DFT results

When delafossite AgInO2 (space group R-3m) is calculated with DFT-PBE, the cell volume V (hexagonal axes, 12 atoms) is 184.4 Å³. When Sc3Ge6SbTe12 (space group C2/m) is calculated with r²SCAN+rVV10, the cell volume V (Z = 2) is 1280 Å³ and the volume per atom is 29.08 Å³. When ZnBr3 (space group C2) is calculated with GAM, the cell volume V is 565.9 Å³ and the number of formula units Z is 4. We ran PET-MAD-S 1.6 (machine-learned potential) on VGaO4 (space group I-4) and found that its cell volume V (Z = 2) is 231.1 Å³ and its volume per atom is 19.26 Å³. When Mg2PbI6 (space group P-31m) is calculated with HSE06+D3, the cell volume V is 319.6 Å³, the number of formula units Z is 1 and the volume per atom is 35.51 Å³. When Hg6ZnMgSeSTe6 (space group R3m) is calculated with DFT-PBEsol, the cell volume V (hexagonal axes) is 1511 Å³ and the number of formula units Z is 3. When ordered PbS0.4Se0.4Te0.2 (space group C2/m) is calculated with DFT-PBEsol, the cell volume V (20 atoms) is 563.9 Å³ and the volume per atom is 28.20 Å³. When FeCl2 (space group R-3m) is calculated with vdW-DF2, the cell volume V (hexagonal axes, Z = 3) is 206.1 Å³. We ran r²SCAN+rVV10 on ordered Cs0.5Rb0.5TlCl2 (space group P2/m) and found that its cell volume V (8 atoms) is 281.2 Å³ and its volume per atom is 35.15 Å³. When GaIn3La2 (space group Pmm2) is calculated with DFT (r2SCAN), the cell volume V is 169.7 Å³, the number of formula units Z is 1 and the volume per atom is 28.28 Å³. We ran hybrid DFT (HSE06) on Ga2InAuLa (space group Imm2) and found that its cell volume V (Z = 2) is 222.1 Å³. When NbTlO3 (space group Amm2) is calculated with DFT (r2SCAN), the cell volume V (10 atoms) is 140.0 Å³.